Calculated properties

r2SCAN meta-GGA gives CuCoGeS$_{4}$ in Imma an isochoric heat capacity (50 K) of 23.1 J/(mol K), an isochoric heat capacity (100 K) of 71.4 J/(mol K), an isochoric heat capacity (200 K) of 130.9 J/(mol K), an isochoric heat capacity (298 K) of 152.6 J/(mol K), an isochoric heat capacity (600 K) of 168.7 J/(mol K) and an isochoric heat capacity (1000 K) of 172.2 J/(mol K).
r2SCAN+U predicts that Ti$_{2}$(SO$_{4}$)$_{3}$ (dititanium trisulfate) in P$\bar{1}$ has an isochoric heat capacity (50 K) of 49 J/(mol K), an isochoric heat capacity (100 K) of 117 J/(mol K), an isochoric heat capacity (200 K) of 209 J/(mol K), an isochoric heat capacity (298 K) of 269 J/(mol K), an isochoric heat capacity (600 K) of 360 J/(mol K) and an isochoric heat capacity (1000 K) of 396 J/(mol K).